Simulation summary

Ba3O5Ti (#140), holes; HSE06 + spin-orbit coupling; S (600 K, doping 1e+18 cm⁻³): 796 μV/K; S (600 K, doping 1e+19 cm⁻³): 597 μV/K; S (600 K, doping 1e+20 cm⁻³): 399 μV/K; S (600 K, doping 1e+21 cm⁻³): 201 μV/K
Br3HY (#13); r2SCAN+rVV10; effective mass of holes at 8° to the a-axis: 0.98 m_0; effective mass of holes at 8° to the ab-plane normal: 4.9 m_0; mh* along b: 12 m_0
Cu2MgSiTe4 (I-42m); r2SCAN+rVV10; calculated density: 5.22 g cm⁻³; energy relative to competing phases: 25 meV atom⁻¹; energy of cohesion: 3.41 eV per atom
Nb4W3Mo4 (C2/m); r²SCAN; ε2 at 0.5 eV excluding the intraband (Drude) term: 62; ε2 at 0.75 eV excluding the intraband (Drude) term: 42; ε2 at 1 eV excluding the intraband (Drude) term: 37; ε2 at 1.25 eV excluding the intraband (Drude) term: 35; ε2 at 1.5 eV excluding the intraband (Drude) term: 31; ε2 at 2 eV excluding the intraband (Drude) term: 25
Fr2Se3Te2 (#12); r2SCAN+rVV10; real part of the dielectric function at 633 nm: -2.0; imaginary permittivity ε″ at 633 nm: 8.4
AsGa3InSb3 (#6); r2SCAN+D3(BJ); calculated E_gap: 0.00 eV
HfNiO6Tl2 (#146); HSE; calculated smallest direct band-gap energy Eg,dir: 2.03 eV; calculated fundamental gap including spin–orbit effects: 1.81 eV
AsORuTb (#129), holes; r2SCAN + spin-orbit coupling (remark: The undoped crystal's own electrons and holes change the coefficient by 10 μV/K or more up to 10²¹ per cm³ at 300 K, up to 10²¹ at 600 K and up to 10²¹ at 900 K, and the second set's often at heavier doping and lower temperature too. Those values hang on the overlap, and on giving electrons and holes the same relaxation time. r2SCAN can close a real gap. In the DFT code and without spin-orbit coupling, HSE06 gives these bands no gap); S (300 K, doping 1e+18 cm⁻³): 6 μV/K; S (300 K, doping 1e+19 cm⁻³): 6 μV/K; S (300 K, doping 1e+20 cm⁻³): 5 μV/K; S (300 K, doping 1e+21 cm⁻³): 3 μV/K
ScFe6Sn6 (P6/mmm), neutral Fe vacancy, Fe-rich; r²SCAN; defect formation energy: 0.63 eV
Li2Pb(OH)6 (P21/c); r²SCAN; me*: 0.66 m_0
K2PdBr4 (P4/mmm), (111) surface, ending in Br over K2PdBr2; r2SCAN+rVV10; shift of the outer Br atoms toward the vacuum, relative to the slab midplane: -0.02 angstrom
RuWO4 (Pnc2); r2SCAN+U; formation energy from the elements: -1.71 eV per atom